Ca2Pt4SnSi3 (P-4m2)
functional: r²SCAN
volume of the unit cell: 184.9 Å³
number of formula units Z: 1

Be2CuGaTe4 (I-42m)
functional: PET-OMat-S (machine-learned potential)
volume of the unit cell (16 atoms): 405.2 Å³
volume per atom: 25.33 Å³

Cu3MoO6 (Ia-3)
functional: r²SCAN
volume of the unit cell: 860.0 Å³
number of atoms in the cell: 80
volume per atom: 10.75 Å³

K2BeSiS4 (C2)
functional: r²SCAN
volume of the unit cell: 390.6 Å³
number of atoms in the cell: 16
volume per atom: 24.41 Å³

CdIn2GeN4 (I-42m)
functional: GGA-PBEsol
volume of the unit cell (Z = 2): 227.4 Å³

Co3PtSi4 (R3)
functional: GGA-PBEsol
volume of the unit cell (hexagonal axes, 24 atoms): 277.2 Å³

Sc4Co3RuC8 (I-42m)
functional: HSE
volume of the unit cell: 330.4 Å³
number of formula units Z: 2
volume per atom: 10.32 Å³

BaPtGe3 (I4mm)
functional: r²SCAN
volume of the unit cell: 216.7 Å³
number of formula units Z: 2
volume per atom: 21.67 Å³

MnGa4 (Im-3m)
functional: SCAN
volume of the unit cell (10 atoms): 170.0 Å³

Cs3CuSn4 (Pmmn)
functional: HSE
volume of the unit cell (Z = 2): 695.4 Å³

Tl3HgNp3S8 (P-1)
functional: r2SCAN+rVV10
volume of the unit cell (Z = 1): 412.8 Å³

Sr2Ir2Zn3Cd (Pm)
functional: HSE
volume of the unit cell: 189.3 Å³
number of formula units Z: 1